Formula & Space group & System & Functional & Result \\
\hline
ZnMnF4 & P21/c & - & r2SCAN+U & centroid of the Zn-projected phonon DOS 188 cm⁻¹; centroid of the Mn-projected phonon DOS 202 cm⁻¹; centroid of the F-projected phonon DOS 274 cm⁻¹ \\
tetragonal RhRuZrSc & P4mm & - & r2SCAN & Vzz(Sc) 0.08 ×10²¹ V/m²; quadrupole asymmetry parameter for scandium 0.00; unsigned quadrupole coupling constant (QCC) of Sc 0.439 MHz; highest Sc NQR frequency 0.094 MHz; Vzz(Zr) 1.08 ×10²¹ V/m²; quadrupole asymmetry parameter for zirconium 0.00 \\
trigonal Tc2CaBa3N6 & P-3m1 & - & r2SCAN & ΔE(VB1–VB2) 0.63 eV \\
tetragonal ZnMgCa2N & P4/mmm & - & r2SCAN & unsigned quadrupole coupling constant (QCC) of Mg 23.7 MHz; highest Mg NQR frequency 7.10 MHz; Vzz(N) 3.17 ×10²¹ V/m²; unsigned quadrupole coupling constant (QCC) of N 1.57 MHz; highest N NQR frequency 1.21 MHz \\
triclinic SnIn2O5 & P-1 & - & r2SCAN+rVV10 & V/N 12.3 Å³/atom \\
Ni3RhB2 & C2/m & - & r2SCAN & plasma frequency ωp 4.04 eV; rms band velocity at the Fermi level 4.13 ×10⁵ m/s; ρ0λ product 13.4 ×10⁻¹⁶ Ω m²; smallest principal plasma frequency 3.62 eV; maximum plasma frequency 4.36 eV; resistivity–mean free path product along the best axis 12.4 ×10⁻¹⁶ Ω m² \\
orthorhombic Cu2IrSc6 & Immm & - & r2SCAN & imaginary part of the dielectric constant due to interband transitions at 3 eV 10; imaginary part of the dielectric constant due to interband transitions at 5 eV 7.5 \\
alpha-elemental gallium & - & Ga 2p3/2 & HSE06 & core-level binding energy referenced to the Fermi level 1113.71 eV \\
hexagonal Pd6SrNa2KB2 & P6/mmm & - & r2SCAN & V/N 18.6 Å³/atom \\
hexagonal PdBaSe3 & P63/mmc & - & PBEsol & E_f -0.93 eV/atom \\
triclinic Np3LiK2S8 & P1 & - & r2SCAN+rVV10 shifted to the HSE06 gap & refractive index at 589 nm in a direction 41° from the a axis 2.15; refractive index n for 589 nm light polarised at 48° to the c axis 2.25; n (λ = 589 nm, E at 60° to b) 2.80 \\
tetragonal Fe4MnHf5(110) surface & P4/mmm & 4.4 Å film & r2SCAN & surface formation energy 2.00 J/m2 \\